Calculated properties

[r²SCAN+rVV10 with HSE06 band edges] F-43m CdS(100) on Pa-3 PtAs2(100): valence offset (film less substrate) = -1.46 eV
[r²SCAN+rVV10 with HSE06 band edges] Cmc21 BaZnF4(110) on top of P42/mnm SnO2(101): valence offset (film less substrate) = -1.15 eV, conduction offset (film less substrate) = 3.17 eV
[r²SCAN+rVV10 with HSE06 band edges] Fm-3m CaTe(100) on top of P-3m1 CaMg2Sb2(10-11): valence offset (film less substrate) = -1.07 eV, conduction offset (film less substrate) = -0.218 eV
[r²SCAN+rVV10] I-42d CdGeAs2(110) on P-4m2 AlInAs2(100) [zincblende (110)] (remark: not checked against measurements): valence offset (film less substrate) = 0.21 eV, conduction offset (film less substrate) = -0.80 eV
[r²SCAN+rVV10 with HSE06 band edges] Amm2 BaTiO3(100) on top of Fm-3m PbS(100): valence offset (film less substrate) = -2.47 eV, conduction offset (film less substrate) = 0.607 eV
[r²SCAN+rVV10 with HSE06 band edges] Fm-3m CaF2(111) on top of F-43m BeS(110): valence offset (film less substrate) = -3.93 eV, conduction offset (film less substrate) = 1.49 eV
[r²SCAN+rVV10 with HSE06 band edges] Cmce P(010) on top of P3121 BeF2(10-11): valence offset (film less substrate) = 7.78 eV, conduction offset (film less substrate) = -2.90 eV
[r²SCAN+rVV10 with HSE06 band edges] R-3 CaPdF6(01-12) on top of P-4m2 AlInP2(100) [zincblende (110)]: valence offset (film less substrate) = -3.66 eV, conduction offset (film less substrate) = -1.41 eV
[r²SCAN+rVV10 with HSE06 band edges] I4/m Ba2CaWO6(110) on top of Fd-3m Si(100): valence offset (film less substrate) = -3.29 eV, conduction offset (film less substrate) = -0.162 eV
[r²SCAN+rVV10 with HSE06 band edges] F-43m BP(111)B on top of Cmcm InVO4(010): valence offset (film less substrate) = 2.57 eV, conduction offset (film less substrate) = -0.13 eV
[r²SCAN+rVV10 with dielectric-dependent hybrid r²SCAN band edges] F-43m GaP(110) on top of I-42d ZnGeP2(110) (remark: not checked against measurements): valence offset (film less substrate) = -0.15 eV, conduction offset (film less substrate) = 0.28 eV
[r²SCAN+rVV10 with HSE06 band edges] I41/amd LuVO4(100) on top of Fm-3m HfO2(111): valence offset (film less substrate) = -0.39 eV, conduction offset (film less substrate) = -1.40 eV
[r²SCAN+rVV10 with HSE06 band edges] Fm-3m Mg2Si(111) on top of Pmn21 Ag3PS4(010): valence offset (film less substrate) = 1.58 eV, conduction offset (film less substrate) = -0.18 eV
[r²SCAN+rVV10 with HSE06 band edges] P-4m2 AlInP2(100) [zincblende (110)] on top of Fd-3m Ge(110) (remark: not checked against measurements): valence offset (film less substrate) = -1.37 eV, conduction offset (film less substrate) = 0.15 eV
[r²SCAN+rVV10] I-42d ZnGeAs2(100) on top of F-43m GaAs(100), fit 2 (remark: not checked against measurements): valence offset (film less substrate) = 0.12 eV, conduction offset (film less substrate) = -0.21 eV
[r²SCAN+rVV10 with HSE06 band edges] F-43m ZnS(110) on top of R-3c TeO3(01-12): valence offset (film less substrate) = 2.10 eV, conduction offset (film less substrate) = 2.35 eV
[r²SCAN+rVV10 with HSE06 band edges] Fddd Sc2Se3(001) on P-4m2 Ga2AsP(100) [zincblende (110)]: valence offset (film less substrate) = -0.53 eV, conduction offset (film less substrate) = -1.05 eV
[r²SCAN+rVV10 with HSE06 band edges] Pnma SrV2O6(100) on top of Fm-3m ZrO2(111): valence offset (film less substrate) = -2.80 eV, conduction offset (film less substrate) = -3.59 eV
[DFT-HSE06] P-4m2 InGaSb2(112) [zincblende (110)] on top of P-4m2 CdZnTe2(100) [zincblende (110)], fit 3 (remark: not checked against measurements): valence offset (film less substrate) = 0.78 eV, conduction offset (film less substrate) = -0.64 eV
[r²SCAN+rVV10 with HSE06 band edges] P42/mnm GeO2(100) on top of Pmn21 Te2SO7(010): valence offset (film less substrate) = 0.95 eV, conduction offset (film less substrate) = -0.13 eV
[r²SCAN+rVV10 with HSE06 band edges] Fm-3m MnSe(100) on top of R-3 BaSnF6(10-10): valence offset (film less substrate) = 5.89 eV, conduction offset (film less substrate) = 0.33 eV
[r²SCAN+rVV10 with HSE06 band edges] Pm-3m Ca3PN(110) on top of Pm-3m SrTiO3(110), fit 3: valence offset (film less substrate) = 3.29 eV, conduction offset (film less substrate) = 1.57 eV
[r²SCAN+rVV10 with HSE06 band edges] Pmn21 Ag3PS4(010) on top of R-3 BaSnF6(11-20): valence offset (film less substrate) = 4.87 eV, conduction offset (film less substrate) = -0.589 eV
[r²SCAN+rVV10 with HSE06 band edges] F-43m InAs(110) on Pm-3m RbCaF3(110): valence offset (film less substrate) = 5.38 eV, conduction offset (film less substrate) = -3.05 eV